DFT results

Ca5O6Zn [C2/m], F dopant on an O site (F_O), site 8j at 0.24 0.34 0.75, in the growth that favours it most / r2SCAN with HSE06 band edges / E_form at the VBM (q = +1) -2.62 eV / E_form at the VBM (q = -1) 6.56 eV
GeIrLa [P63/mmc] / r²SCAN / calculated band-gap energy 0.00 eV; vs experimental value: GeIrLa (tI12 (LaPtSi), I41md): band gap = 0 eV (a metal, no gap)
Au4Ga3La2Mg [P-4m2] / r²SCAN / principal component of the electric field gradient at the lanthanum site 6.10 ×10²¹ V/m² / electric field gradient asymmetry η at the lanthanum nucleus 0.14 / magnitude of the La quadrupole coupling constant 30.4 MHz / maximum lanthanum nuclear quadrupole resonance (NQR) frequency 6.50 MHz / principal component of the electric field gradient at the magnesium site 0.04 ×10²¹ V/m² / electric field gradient asymmetry η at the magnesium nucleus 0.00
Co3Fe5 [Imm2] / r²SCAN / shortest Co–Co bond length 2.44 angstrom / shortest Fe–Co bond length 2.44 angstrom / shortest Fe–Fe bond length 2.45 angstrom
AgCl8Li2Pt [P-1] / r²SCAN / me* (DOS) 5.7 m0 / electron effective density of states (Nc) at 300 K 3.4e+20 cm^-3 / energy separation to the next conduction band of the same spin 0.67 eV / mh* 0.67 m0 / hole DOS effective mass 3.4 m0 / effective density of states in the valence band at 300 K 1.6e+20 cm^-3
Be5Rh6Ta [Immm] / r²SCAN / interband contribution to ε2 at 3 eV 17 / interband contribution to ε2 at 5 eV 8.8
YBCO (Ba2YCu3O7) / r²SCAN / Ba RMS displacement per axis at 298 K 0.078 angstrom / Y RMS displacement per axis at 298 K 0.068 angstrom / Cu RMS displacement per axis at 298 K 0.073 angstrom / O RMS displacement per axis at 298 K 0.093 angstrom
NaCuZrS3 [Cmcm], electrons / r2SCAN+SOC (remark: The undoped crystal's own electrons and holes change the coefficient by 10 μV/K or more up to 10¹⁸ per cm³ at 600 K and up to 10¹⁹ at 900 K, and the second set's often at heavier doping and lower temperature too. Those values hang on the gap, and on giving electrons and holes the same relaxation time. r2SCAN usually makes a gap too narrow. HSE06 gives these bands a gap of 1.40 eV) / thermoelectric power at 600 K and a carrier density of 1e+18 cm⁻³ -678 μV K⁻¹ / thermoelectric power at 600 K and a carrier density of 1e+19 cm⁻³ -496 μV K⁻¹ / thermoelectric power at 600 K and a carrier density of 1e+20 cm⁻³ -300 μV K⁻¹ / thermoelectric power at 600 K and a carrier density of 1e+21 cm⁻³ -111 μV K⁻¹